## tetragonal ZrPd$_{2}$Si$_{3}$ (I4/mmm)
optPBE-vdW results
unit cell volume (24 atoms): 398.8 Å³

## rhombohedral MnRhIrSi (R$\bar{3}$m)
DFT-PBE results
unit cell volume (hexagonal axes, 24 atoms): 324.2 Å³

## Be2ZnCdSe4 (I-4)
DFT (LDA) results
unit cell volume: 320.5 Å³
number of formula units Z: 2

## rhombohedral (PCl$_{3}$)(P$_{4}$O$_{9}$) (R3m)
r2SCAN+D4 results
unit cell volume (hexagonal axes): 955.7 Å³
number of atoms in the cell: 51

## orthorhombic TaNb$_{2}$Ge$_{6}$ (C222)
DFT-PBE results
unit cell volume: 295.1 Å³
number of atoms in the cell: 18

## cubic Ge$_{5}$Sb$_{3}$ (Pm$\bar{3}$m)
DFT-PBEsol results
volume of the conventional unit cell (Z = 1): 180.2 Å³

## tetragonal Fe$_{2}$B (I4/mcm)
DFT-r2SCAN results
unit cell volume (Z = 4): 109.7 Å³

## trigonal CaMg$_{2}$Se$_{3}$ (P$\bar{3}$m1)
r2SCAN+rVV10 results
cell volume V: 132.2 Å³
number of formula units Z: 1

## hexagonal NiFeAl$_{2}$S$_{5}$ (P6$_{3}$/mmc)
r2SCAN+rVV10 results
cell volume V: 344.5 Å³
number of atoms in the cell: 18
volume per atom: 19.14 Å³

## trigonal LiPt$_{2}$Au$_{9}$ (P$\bar{3}$m1)
MACE-MPA-0 (machine-learned potential) results
volume of the conventional unit cell: 207.9 Å³
number of formula units Z: 1

## hexagonal Y$_{2}$CI (P6$_{3}$/mmc)
r2SCAN+rVV10 results
unit-cell volume: 179.3 Å³
number of formula units Z: 2

## monoclinic Si$_{2}$SeS$_{3}$ (C2/c)
DFT-r2SCAN results
unit-cell volume: 1203 Å³
number of formula units Z: 8
volume per atom: 25.07 Å³

## rhombohedral HfNiSi$_{4}$ (R$\bar{3}$m)
DFT-PBEsol results
cell volume V (hexagonal axes): 275.7 Å³
number of atoms in the cell: 18

## tetragonal Rh$_{4}$Zn$_{3}$Sb (I4/mmm)
DFT-PBEsol results
unit-cell volume (Z = 2): 223.1 Å³

## rhombohedral CoAl (R$\bar{3}$m)
DFT-PBEsol results
unit cell volume (hexagonal axes, 6 atoms): 71.69 Å³

## tetragonal CuGaGeS$_{4}$ (I$\bar{4}$)
DFT-r2SCAN results
cell volume: 282.1 Å³
number of atoms in the cell: 14